With DFT-PBEsol, we obtain for Ba5Mg (space group P-62m) (remark: without LO-TO splitting) a highest-frequency Γ mode without LO–TO splitting of 112 cm^-1.
Calculations on β-HfNI with r2SCAN+rVV10 (remark: without LO-TO splitting) yield a highest-frequency Γ mode without LO–TO splitting of 616 cm^-1.